First-principles data

Calculations on La6BiSbO6 [Cm] with r2SCAN meta-GGA yield a unit cell volume (Z = 2) of 625.0 Å³ and a volume per atom of 22.32 Å³.
With r2SCAN meta-GGA, we obtain for Pd3HgPbSe2 [R-3m] a unit cell volume (hexagonal axes, Z = 3) of 444.1 Å³.
With DFT (PBEsol), we obtain for BiZr2N [P63/mmc] a cell volume (Z = 2) of 141.9 Å³ and a volume per atom of 17.74 Å³.
With DFT (PBEsol), we obtain for Al3P2As [P3m1] a unit cell volume of 127.3 Å³ and a number of formula units Z of 1.
With r2SCAN+rVV10, we obtain for PdY6Te2 [Pnma] a unit cell volume of 1014 Å³, a number of formula units Z of 4 and a volume per atom of 28.17 Å³.
With GFN1-xTB (tight binding), we obtain for ordered GaP0.8Sb0.2 [Imm2] a unit cell volume (20 atoms) of 471.9 Å³ and a volume per atom of 23.60 Å³.
Calculations on K2PtS2 [Immm] with r2SCAN+rVV10 yield a conventional cell volume of 236.2 Å³ and a number of atoms in the cell of 10.
With r2SCAN+rVV10, we obtain for C18H12F3NO3 [P-1] a conventional cell volume of 727.4 Å³ and a number of atoms in the cell of 74.
Calculations on ZnCa3O4 [P3121] with r2SCAN meta-GGA yield a volume of the conventional unit cell (24 atoms) of 317.0 Å³ and a volume per atom of 13.21 Å³.
With r2SCAN meta-GGA, we obtain for LaLu5Mg4Ga2HfGe3O24 [C2] a cell volume V (Z = 4) of 1906 Å³.
Calculations on Nb2CAs MAX phase with r2SCAN meta-GGA yield a cell volume of 115.0 Å³, a number of formula units Z of 2 and a volume per atom of 14.37 Å³.
With r2SCAN meta-GGA, we obtain for ZnNb2S4 [F-43m] a cell volume (Z = 8) of 1069 Å³.
Calculations on TiZrHfN3 [Imm2] with DFT (PBE) yield a volume of the conventional unit cell of 134.7 Å³, a number of formula units Z of 2 and a volume per atom of 11.23 Å³.
With DFT (PBEsol), we obtain for NbTaY2Se8 [C2] a unit cell volume (24 atoms) of 573.6 Å³.
With r2SCAN meta-GGA, we obtain for MnBaSe2 [Pnma] a conventional cell volume (Z = 4) of 464.8 Å³.
Calculations on PbSc2 [P63/mmc] with vdW-DF yield a unit-cell volume (6 atoms) of 148.1 Å³.
With PET-MAD-S 1.6+D3(BJ) (machine-learned potential), we obtain for GaHgSeI [P3m1] a conventional cell volume (Z = 1) of 116.4 Å³ and a volume per atom of 29.09 Å³.
With r2SCAN+rVV10, we obtain for Pt2Y2Te5 [P-1] a cell volume of 2143 Å³, a number of atoms in the cell of 72 and a volume per atom of 29.76 Å³.
With optPBE-vdW, we obtain for ZnCdS2 [I-42d] a unit cell volume (16 atoms) of 371.0 Å³.
Calculations on tetragonal barium molybdate with r2SCAN meta-GGA yield a volume of the unit cell (24 atoms) of 401.9 Å³.
With r2SCAN meta-GGA, we obtain for InCu2BSe4 [Ama2] a conventional cell volume of 661.4 Å³ and a number of atoms in the cell of 32.
Calculations on NaB2P2 [Pmm2] with r2SCAN meta-GGA yield a unit cell volume of 85.15 Å³, a number of formula units Z of 1 and a volume per atom of 17.03 Å³.
With DFT (PBEsol), we obtain for cubic nickel diphosphide [Pa-3] a unit-cell volume of 157.2 Å³, a number of formula units Z of 4 and a volume per atom of 13.10 Å³.
With r2SCAN meta-GGA, we obtain for In2Pt2La [I4/mmm] a unit cell volume (Z = 2) of 226.4 Å³ and a volume per atom of 22.64 Å³.
Calculations on Al3TaZr4 [I4/mcm] with DFT (PBEsol) yield a cell volume V (Z = 4) of 617.6 Å³.
Calculations on Ga8P7As [R3] with SevenNet-l3i5 (machine-learned potential) yield a unit-cell volume (hexagonal axes) of 934.4 Å³, a number of formula units Z of 3 and a volume per atom of 19.47 Å³.
With DFT (PBEsol), we obtain for Ce2O3 [P-3m1] a cell volume V (Z = 1) of 73.76 Å³ and a volume per atom of 14.75 Å³.
Calculations on gamma-nickel with DFT (PBEsol) yield a unit cell volume (4 atoms) of 41.57 Å³ and a volume per atom of 10.39 Å³.
Calculations on MnAgKCl6 [P312] with r2SCAN meta-GGA yield a unit cell volume (Z = 1) of 251.7 Å³.
With DFT (PBEsol), we obtain for TaVCo4Mo2 [P-4m2] a unit cell volume (8 atoms) of 100.4 Å³.
With r2SCAN meta-GGA, we obtain for GaO [Pbca] a unit cell volume of 230.4 Å³, a number of atoms in the cell of 16 and a volume per atom of 14.40 Å³.
With r2SCAN meta-GGA, we obtain for Y4La [R-3m] a volume of the conventional unit cell (hexagonal axes, 15 atoms) of 508.8 Å³.